Calculated properties

| compound | space group | method | remark | energy of formation [eV per atom] |
|---|---|---|---|---|
| CaYSn2 | Amm2 | DFT (r2SCAN) | - | -0.8 |
| In5As3SO2 | Pmm2 | DFT-PBEsol | - | -0.5 |
| TiCu2Al | P4/mmm | DFT-PBEsol | - | -0.2 |
| Sn2As2STe4 | P-3m1 | hybrid DFT (HSE06) | doubtful: it includes the strain energy of another functional's geometry | -0.1 |
| CdZnSi2P4 | I-4 | r2SCANh | - | -0.3 |
| Co2NiGe | P4/mmm | hybrid DFT (HSE06) | doubtful | -0.2 |
| LaRuGeSi | P21/m | DFT (r2SCAN) | - | -0.9 |
| AlBF4 | I-42m | DFT (r2SCAN) | - | -2.4 |